Simulation summary

[DFT (r2SCAN)] Co3 Ga4 (space group R-3m, no. 166), (10-11) face, terminated by Ga over Co, Ga, Co, Ga and Co: sphere-integrated magnetic moment of the topmost cobalt atoms = 1.56 μ_B
[DFT (r2SCAN)] In1 Sc1 Zr1 (space group P63/mmc, no. 194), (0001) face, terminated by half a plane of Zr over ScIn: sphere-integrated magnetic moment of the topmost zirconium atoms = 0.90 μ_B
[DFT (r2SCAN)] Fe3 Ge1 Sn1 (space group R-3m, no. 166), (01-12) face, terminated by FeGe over 2 Fe: sphere-integrated magnetic moment of the topmost iron atoms = 2.81 μ_B
[r2SCAN+U] Mn1 Nb1 O4 (space group C2/m, no. 12), (100) face, terminated by O over Nb: sphere-integrated magnetic moment of the topmost manganese atoms = 3.26 μ_B
[DFT (r2SCAN)] Cr1 P1 Pd1 (space group P-62m, no. 189), (10-10) face, terminated by Cr over P: sphere-integrated magnetic moment of the topmost chromium atoms = 3.35 μ_B
[DFT (r2SCAN)] antiperovskite Co3CuN, (111) face, terminated by half a plane of N over Co3Cu: sphere-integrated magnetic moment of the topmost cobalt atoms = 1.68 μ_B
[DFT (r2SCAN)] Fe1 Mn1 Ti2 (space group Fm-3m, no. 225), (110) face, terminated by Fe1 Mn1 Ti2 over Fe1 Mn1 Ti2: sphere-integrated magnetic moment of the topmost titanium atoms = 1.18 μ_B, sphere-integrated magnetic moment of the topmost manganese atoms = 3.48 μ_B, sphere-integrated magnetic moment of the topmost iron atoms = 2.51 μ_B
[r2SCAN+U] Ba1 C2 Ce1 F1 O6 (space group R-3m, no. 166), (0001) face, terminated by half a plane of Ba over F: sphere-integrated magnetic moment of the topmost cerium atoms = 0.95 μ_B
[r2SCAN+U+rVV10] H7 N2 O5 P1 V1 (space group P21, no. 4), (10-1) face, terminated by HO over N: sphere-integrated magnetic moment of the topmost vanadium atoms = 0.71 μ_B
[DFT (r2SCAN)] ScFeC2 (space group P4/nmm), (100) surface, ending in ScFeC2 over ScFeC2: sphere-integrated magnetic moment of the topmost iron atoms = 2.78 μ_B
[DFT (r2SCAN)] EuCuP (space group P63/mmc), (10-12) surface, ending in CuP over 2 Eu: sphere-integrated magnetic moment of the topmost europium atoms = 6.80 μ_B
[DFT (r2SCAN)] Co1 Nb2 Si2 (space group Immm, no. 71), (112) face, terminated by Si over Nb: sphere-integrated magnetic moment of the topmost cobalt atoms = 1.31 μ_B
[r2SCAN+U] bonshtedtite (Na3Fe(CO3)(PO4)), (001) face, terminated by NaO over C and O: sphere-integrated magnetic moment of the topmost iron atoms = 3.45 μ_B
[DFT (r2SCAN)] Cu1 Ni1 (space group R-3m, no. 166), (01-12) face, terminated by 0.5 Cu (out of Cu1 Ni1) over NiCu0.5 (out of Cu1 Ni1) and Cu1 Ni1: sphere-integrated magnetic moment of the topmost nickel atoms = 0.82 μ_B
[r2SCAN+rVV10] C8H6Br2Cl2CuN4 (space group P21/c, no. 14), (001) face, terminated by H (out of NH) over C, N (out of NH), H, C, C, Cl, NBr, C, CuH2, C, NBr, Cl, C, C, H, NH, C, C, NH and H: sphere-integrated magnetic moment of the topmost copper atoms = 0.56 μ_B
[DFT (r2SCAN)] Ca1 Sb4 V3 (space group Fmmm, no. 69), (011) face, terminated by Sb over Sb and V: sphere-integrated magnetic moment of the topmost vanadium atoms = 1.89 μ_B
[DFT (r2SCAN)] CoPt4 (space group I4/mmm), (001) surface, ending in Pt over Pt and Co: sphere-integrated magnetic moment of the topmost platinum atoms = 0.15 μ_B, sphere-integrated magnetic moment of the topmost cobalt atoms = 2.25 μ_B
[DFT (r2SCAN)] Gd3YO6 (space group R-3), (21-34) surface, ending in GdO2 over Gd: sphere-integrated magnetic moment of the topmost gadolinium atoms = 6.77 μ_B
[DFT (r2SCAN)] GdAg2In (space group Fm-3m), (110) surface, ending in GdAg2In over GdAg2In: sphere-integrated magnetic moment of the topmost gadolinium atoms = 7.16 μ_B
[DFT (r2SCAN)] Ni5 Pt1 (space group C2/m, no. 12), (110) face, terminated by half a plane of Ni over Ni, Ni and Pt: sphere-integrated magnetic moment of the topmost nickel atoms = 0.99 μ_B, sphere-integrated magnetic moment of the topmost platinum atoms = 0.33 μ_B
[DFT (r2SCAN)] C3 Cr2 Yb2 (space group C2/m, no. 12), (100) face, terminated by C over Cr: sphere-integrated magnetic moment of the topmost chromium atoms = 1.83 μ_B
[DFT (r2SCAN)] Gd2Ti2O7 (space group C2/m), (110) surface, ending in O over O and Gd: sphere-integrated magnetic moment of the topmost gadolinium atoms = 6.81 μ_B
[DFT (r2SCAN)] F11 Rh2 Sr1 (space group I4/mcm, no. 140), (112) face, terminated by F over 2 F, 2 F and Rh: sphere-integrated magnetic moment of the topmost rhodium atoms = 0.89 μ_B
[r2SCAN+U] O4 Ti2 V1 (space group Fdd2, no. 43), (010) face, terminated by 2 O over Ti2V: sphere-integrated magnetic moment of the topmost titanium atoms = 0.51 μ_B, sphere-integrated magnetic moment of the topmost vanadium atoms = 2.05 μ_B